Computed values

Within r²SCAN, L12 Cu3Au [Pm-3m] is found to have a volume of the unit cell (Z = 1) of 52.00 Å³. Within LAK, Pd3Si2 [P-6m2] (remark: doubtful: it relaxed to a cell whose proportions differ from the given one's by over 8%) is found to have a unit cell volume of 81.66 Å³ and a number of formula units Z of 1.